{"formula": "Ga2CdTi", "sg": "P4/mmm", "xc": "DFT (PBEsol)", "unit cell volume (Z = 1) [Å³]": 65.38, "volume per atom [Å³]": 16.34}
{"formula": "ScSF", "sg": "P4/nmm", "xc": "HSE06 hybrid DFT", "cell volume V [Å³]": 82.07, "number of atoms in the cell": 6}
{"formula": "Cu4NiY", "sg": "P-6m2", "xc": "r2SCAN meta-GGA", "cell volume [Å³]": 85.14, "number of formula units Z": 1, "volume per atom [Å³]": 14.19}
{"formula": "PtRb2Br2Cl4", "sg": "I4/mmm", "xc": "r2SCAN+rVV10", "cell volume (Z = 2) [Å³]": 502.0}
{"formula": "Mg4BaSi3", "sg": "P4/mmm", "xc": "r2SCAN meta-GGA", "volume of the unit cell (Z = 1) [Å³]": 182.6, "volume per atom [Å³]": 22.82}
{"formula": "GaNi2O4", "sg": "Fd-3m", "xc": "r2SCAN meta-GGA", "cell volume V [Å³]": 549.4, "number of atoms in the cell": 56}
{"formula": "Y11Ta5O28", "sg": "Pm", "xc": "r2SCAN meta-GGA", "unit-cell volume [Å³]": 568.9, "number of atoms in the cell": 44, "volume per atom [Å³]": 12.93}
{"formula": "Ti5HfN6", "sg": "P-6m2", "xc": "MACE-MPA-0 (machine-learned potential)", "unit cell volume [Å³]": 118.1, "number of formula units Z": 1, "volume per atom [Å³]": 9.841}
{"formula": "PbCo2Mn", "sg": "Fm-3m", "xc": "r2SCAN meta-GGA", "unit cell volume (16 atoms) [Å³]": 225.0}
{"formula": "V4CrCuO12", "sg": "C2", "xc": "r2SCAN+U", "unit-cell volume [Å³]": 470.9, "number of atoms in the cell": 36}
{"formula": "Zr2Ir2FeCo", "sg": "C2/m", "xc": "DFT (PBEsol)", "volume of the unit cell (12 atoms) [Å³]": 180.5}
{"formula": "Cu8SF6", "sg": "R-3", "xc": "PET-MAD-S 1.6 (machine-learned potential)", "unit cell volume (hexagonal axes, 45 atoms) [Å³]": 578.0, "volume per atom [Å³]": 12.84}